DFT results

Sr7CaRh2O12 (R32) / r2SCAN meta-GGA / energy above hull 2 meV/atom / cohesive energy 5.26 eV/atom / density 5.49 g/cm³
KBeSb (P6_3/mmc) / HSE06 hybrid DFT / formation energy -0.31 eV per atom
LaGaOS2 (Pbcm), N substitutional on O / r2SCAN with HSE06 band edges (remark: further charges may be stable) / zero phonon line (electron capture at charge 0) 2.55 eV / relaxation energy (electron capture at charge 0) 0.90 eV / mean phonon energy (electron capture at charge 0) 31 meV / lower bound on the Huang Rhys factor (electron capture at charge 0) 29.1 / classical barrier to nonradiative capture (electron capture at charge 0) 0.76 eV / emission peak if radiative (electron capture at charge 0) 1.65 eV
(11-20) Ta2AlC surface (R3m), 7.7 Å film / HSE06 hybrid DFT / computed band gap 0.00 eV; vs measured: bulk Ta2AlC (211 MAX phase, P63/mmc): band gap 0 eV (a metal, no gap)
SrBa3S4 (P4/mmm) / DFT (PBEsol) / lowest optical phonon at the zone centre (negative if imaginary) 47.23 cm⁻¹ / mean electronic relative permittivity 4.973 / mean lattice thermal conductivity at 300 K 4.482 W/(m K) / lattice thermal conductivity across the c axis at 300 K 4.803 W/(m K) / lattice thermal conductivity along the c axis at 300 K 3.840 W/(m K) / mean lattice thermal conductivity at 300 K with a single isotope of each element 4.500 W/(m K)
Rh8InSb2 (Immm) / r2SCAN meta-GGA / states at Fermi level with spin-orbit coupling 0.72 per eV per atom
AlVO3 (R-3) / a search for hops corrected in HSE06 (with a learned potential, which alone relaxed some or all structures) / migration barrier for O by vacancies in all three directions, by HSE06 1.37 eV
h-BN, Al in an interstitial position / r2SCAN+rVV10 with HSE06 band edges (remark: further charges may be stable) / zero phonon line (electron capture at charge +3) 3.72 eV / relaxation energy (electron capture at charge +3) 1.19 eV / mean phonon energy (electron capture at charge +3) 46 meV / lower bound on the Huang Rhys factor (electron capture at charge +3) 26.2 / classical barrier to nonradiative capture (electron capture at charge +3) 1.34 eV / emission peak if radiative (electron capture at charge +3) 2.53 eV
Mg5Pt4Ge (P4/mmm) / r2SCAN meta-GGA / states at the Fermi level 0.30 per eV per atom
Zn4TeSe3 (R3m), Dy substitutional on Zn, site 3a at 0 0 0.75, in the growth that favours it most / r2SCAN+rVV10 with HSE06 band edges / formation energy with Fermi level in mid gap 1.41 eV
Al6P2AsSb3 (P3m1), +1.5% biaxial strain in the (11-20) plane / HSE06 hybrid DFT / computed band gap 0.80 eV
Mg4ZnGa (R-3m) / r2SCAN meta-GGA / wavelength (dip in reflectance) 610 nm / reflectance (dip in reflectance) 22 %